Computed values

When the NdB6(111) [Pm-3m]/CsCuO(110) [Cmcm] interface is calculated with r²SCAN+rVV10, the shortest distance across is 3.30 Å and the interface dipole is 2.32 eV.
We ran r²SCAN+rVV10 on Pm-3m FeNi3(111) on R-3m SnSb2Te4(0001) and found that its shortest distance across is 2.56 Å and its interface dipole is 0.76 eV.